compound & symmetry & theory & remark & result \\
\hline
RhCo2Pt & I-4m2 & HSE & another spin order may be lower & magnetic moment per formula unit 5.52 μB \\
Cu2PtCl6 & C2/m & r2SCAN+rVV10 & the magnetic order is undecided & magnetic moment per formula unit 0.00 μB \\
MnNi2Zn4 & R-3m & PBEsol+SOC & another spin order may be lower & total magnetic moment 3.82 μB/formula unit \\
Na2YScS4 & R-3m & r²SCAN & - & total magnetic moment per formula unit 0.00 μB \\
CoAgCu3 & R3m & r²SCAN & another spin order may be lower & magnetic moment 1.87 μB/formula unit \\
BaSnSb2 & P4/nmm & r²SCAN & - & M_tot per f.u. 0.00 μ_B \\
VSb3Se8 & R-3m & rev-vdW-DF2 & - & magnetic moment per formula unit 1.03 μB \\
Gd2CoSiI2 & P3m1 & r2SCAN+rVV10 & - & magnetic moment per formula unit 13.70 μB \\
AlGe2Se & P-3m1 & r2SCAN+rVV10 & - & net magnetic moment 0.00 μB per formula unit \\
Cd2Sn2SbP3 & C2 & r²SCAN & - & net moment per formula unit 0.00 μB \\
NaBaNpBr6 & P-31c & r2SCAN+rVV10 & - & total magnetic moment per formula unit 4.00 μB \\
Gd4ThCN4 & I4/mmm & r²SCAN & the magnetic order is undecided & total magnetic moment 0.00 μB per formula unit \\